## ordered Mg0.25Zn0.75Se (Pm)
r2SCAN meta-GGA results
lowest zone-centre optic mode frequency (negative when imaginary): 52.75 cm-1
average high-frequency dielectric constant: 5.734
static refractive index n(0) averaged over directions: 2.395

## Pd2Ti (I4/mmm), +2% strain applied along the [100] axis
EAM (force field) results
lowest zone-centre optic mode frequency (negative when imaginary): 154.4 cm-1